Calculated properties

r²SCAN gives Zn2Te2O7 (space group P1) a number of electrons in occupied 2p states per O atom of 5.1 and an occupied O 2p band center relative to the valence band maximum of -2.89 eV.
r²SCAN predicts that B1 Ir1 Ni2 Y1 (space group P4/mmm) has a calculated Eg of 0.00 eV.
r²SCAN gives KNa2BO3 (space group Pmmn) (at 300 K) a phonon thermal conductivity of 2.3 W/m-K, an isotopically pure κph of 2.3 W/m-K, a lattice thermal conductivity κL for 100 nm grains of 2.0 W/m-K and a ρc_v of 2.34 MJ/(m³ K).
HSE06 predicts that La2 Ni1 O6 Ru1 (space group P21/c) has a clamped-ion dielectric permittivity ε(∞) of 5.45, a n of 2.33, a linear birefringence of 0.028, a normal-incidence reflectance below the band gap of 0.160 and an electronic polarizability volume of 17.6 Å³ per formula unit.
r2SCAN+rVV10 predicts that the rhombohedral Ba3Nb2O8(0001)/rhombohedral CdCl2(0001) interface has an ideal work of separation (W_sep) of 0.21 J/m², a shortest interfacial contact distance of 3.36 Å and a dipole potential step across the interface of -0.14 eV.
r2SCAN+rVV10 gives ordered Al0.5Ga0.5SbO4 (space group P2) ((001)-plane biaxial strain: -0.5%) an average volume per atom of 10.1 Å^3/atom.
r2SCAN+rVV10 predicts that Ir(111) on PbO(001) (litharge structure) has an interface spacing of 2.56 Å.
r2SCAN+rVV10 gives Cs2 Dy1 Lu1 S4 (space group P-3m1) an average volume per atom of 27.9 Å^3/atom.
r2SCAN with HSE06 band edges predicts that substitutional oxygen on the selenium site (O_Se) in Bi1 Co1 Se1 (space group P213) has a no. of unpaired e⁻ (charge +1) of 1 and a no. of unpaired e⁻ (charge 0) of 0.00.
a search for surface states (r2SCAN+rVV10) predicts that Al1 In2 Sb3 (space group I-4m2) (remark: may differ on a face or cut of like energy) has a calculated band gap narrowing due to unoccupied surface states of 0.00 eV, a calculated energy by which filled surface states extend into the bandgap of 0.00 eV and a calculated energy range of the band gap covered by surface states of 0.00 eV.
r2SCANh predicts that hexagonal Mn3Ge has a magnetic moment per atom of 0.99 μB per atom. As measured, Mn3Ge (D0_22, I4/mmm) has a saturation moment per atom of 0.23 μB (298 K, composition Mn3.4Ge).
r2SCAN+rVV10 predicts that scheelite-type BaWO4 (space group I41/a) has a highest zone-center phonon frequency with LO-TO splitting of 940 cm-1.